Computed values

At the r²SCAN level, rhombohedral CoNi2Ga3Ge (space group R-3m) shows a net moment per formula unit of 0.00 μB. At the r²SCAN level, Gd12Al17Si3O45N3 (space group P1) (remark: the magnetic order is undecided) shows a net moment per formula unit of 0.00 μB. At the TASK level, KVHFBr2 (space group Pmmm) (remark: another spin order may be lower) shows a net moment per formula unit of 2.00 μB. At the r²SCAN level, tetragonal Sc2CoSn2 (space group I41/amd) shows a net moment per formula unit of 0.99 μB. According to r²SCAN, Y5Ni2Sb (space group I4/mcm) has a net moment per formula unit of 0.00 μB. At the r²SCAN level, cubic YScFe4 (space group F-43m) shows a net moment per formula unit of 7.13 μB. According to LDA, cubic MoCoSi (space group F-43m) has a net moment per formula unit of 0.00 μB. At the r²SCAN+rVV10 level, monoclinic Zr3TiIn4Si6Te2 (space group P21/m) shows a net moment per formula unit of 0.00 μB.